{"compound": "La2ScPt4Si3", "space_group": "P-4m2", "method": "r²SCAN", "field gradient Vzz (La) [×10²¹ V/m²]": 8.58, "field gradient's asymmetry (La)": 0.30, "quadrupole coupling size (La) [MHz]": 42.8, "highest NQR line (La) [MHz]": 9.08, "field gradient Vzz (Sc) [×10²¹ V/m²]": 4.10, "field gradient's asymmetry (Sc)": 0.00}
{"compound": "LaY3Au2", "space_group": "Pmc2_1", "method": "r²SCAN", "field gradient Vzz (La) [×10²¹ V/m²]": -4.93, "field gradient's asymmetry (La)": 0.89, "quadrupole coupling size (La) [MHz]": 24.5, "highest NQR line (La) [MHz]": 4.81}
{"compound": "PtCr2O6", "space_group": "Pnnm", "method": "r2SCAN+U", "field gradient Vzz (Cr) [×10²¹ V/m²]": 4.28, "field gradient's asymmetry (Cr)": 0.94, "quadrupole coupling size (Cr) [MHz]": 15.5, "highest NQR line (Cr) [MHz]": 8.82}
{"compound": "NbOBr2Cl", "space_group": "C2", "method": "r2SCAN+rVV10", "field gradient Vzz (Nb) [×10²¹ V/m²]": -20.2, "field gradient's asymmetry (Nb)": 0.27, "quadrupole coupling size (Nb) [MHz]": 156, "highest NQR line (Nb) [MHz]": 25.9, "field gradient Vzz (O) [×10²¹ V/m²]": -1.63, "field gradient's asymmetry (O)": 0.49}
{"compound": "Hf2V4Ge3C3", "space_group": "C2/c", "method": "r²SCAN", "field gradient Vzz (Hf) [×10²¹ V/m²]": -6.59, "field gradient's asymmetry (Hf)": 0.43, "quadrupole coupling size (Hf) [MHz]": 537, "highest NQR line (Hf) [MHz]": 113}
{"compound": "Tl2Np3TeO12", "space_group": "P-1", "method": "r2SCAN+U", "field gradient Vzz (Tl) [×10²¹ V/m²]": -15.4, "field gradient's asymmetry (Tl)": 0.43, "field gradient Vzz (Te) [×10²¹ V/m²]": 8.61, "field gradient's asymmetry (Te)": 0.34}
{"compound": "Sc4Pd15Bi", "space_group": "P4/mmm", "method": "r²SCAN", "field gradient Vzz (Bi) [×10²¹ V/m²]": 9.94, "field gradient's asymmetry (Bi)": 0.00, "quadrupole coupling size (Bi) [MHz]": 101, "highest NQR line (Bi) [MHz]": 16.9}
{"compound": "Ru2TaIn", "space_group": "P4/mmm", "method": "r²SCAN", "field gradient Vzz (Ru) [×10²¹ V/m²]": -3.13, "field gradient's asymmetry (Ru)": 0.36, "quadrupole coupling size (Ru) [MHz]": 34.8, "highest NQR line (Ru) [MHz]": 10.2, "field gradient Vzz (Ta) [×10²¹ V/m²]": -9.01, "field gradient's asymmetry (Ta)": 0.00}
{"compound": "C6H6NO6PZn", "space_group": "P21/m", "method": "r2SCAN+rVV10", "field gradient Vzz (N) [×10²¹ V/m²]": -7.75, "field gradient's asymmetry (N)": 0.25, "quadrupole coupling size (N) [MHz]": 3.83, "highest NQR line (N) [MHz]": 3.11, "field gradient Vzz (Zn) [×10²¹ V/m²]": 1.97, "field gradient's asymmetry (Zn)": 0.97}
{"compound": "TiTaPt2", "space_group": "Cmmm", "method": "r²SCAN", "field gradient Vzz (Ti) [×10²¹ V/m²]": -2.01, "field gradient's asymmetry (Ti)": 0.17, "quadrupole coupling size (Ti) [MHz]": 12.0, "highest NQR line (Ti) [MHz]": 2.56, "field gradient Vzz (Ta) [×10²¹ V/m²]": -7.80}
{"compound": "C14H21NO4", "space_group": "P-1", "method": "r2SCAN+rVV10", "field gradient Vzz (N) [×10²¹ V/m²]": 3.66, "field gradient's asymmetry (N)": 0.35, "quadrupole coupling size (N) [MHz]": 1.81, "highest NQR line (N) [MHz]": 1.52}
{"compound": "La3Cu2Au4", "space_group": "C2/m", "method": "r²SCAN", "field gradient Vzz (Cu) [×10²¹ V/m²]": 7.21, "field gradient's asymmetry (Cu)": 0.00, "quadrupole coupling size (Cu) [MHz]": 38.3, "highest NQR line (Cu) [MHz]": 19.2}
{"compound": "AcZn2AlSi", "space_group": "Imm2", "method": "r²SCAN", "field gradient Vzz (Si) [×10²¹ V/m²]": 0.66, "field gradient's asymmetry (Si)": 0.23}
{"compound": "Cs2OsI2Cl4", "space_group": "I4/mmm", "method": "r2SCAN+rVV10", "field gradient Vzz (Cs) [×10²¹ V/m²]": 3.50, "quadrupole coupling size (Cs) [MHz]": 0.290, "highest NQR line (Cs) [MHz]": 0.058, "field gradient Vzz (I) [×10²¹ V/m²]": 58.1}
{"compound": "C4H4Cl6Ga2N2", "space_group": "P2_1/c", "method": "r2SCAN+rVV10", "field gradient Vzz (Ga) [×10²¹ V/m²]": 6.27, "field gradient's asymmetry (Ga)": 0.33, "quadrupole coupling size (Ga) [MHz]": 25.9, "highest NQR line (Ga) [MHz]": 13.2, "field gradient Vzz (N) [×10²¹ V/m²]": -5.78, "field gradient's asymmetry (N)": 0.37}
{"compound": "Cs2LiYAt6", "space_group": "Fm-3m", "method": "r2SCAN+rVV10", "field gradient Vzz (Cs) [×10²¹ V/m²]": 0.00, "field gradient Vzz (Li) [×10²¹ V/m²]": 0.00, "field gradient Vzz (Y) [×10²¹ V/m²]": 0.00, "field gradient Vzz (At) [×10²¹ V/m²]": 37.3, "field gradient's asymmetry (At)": 0.00}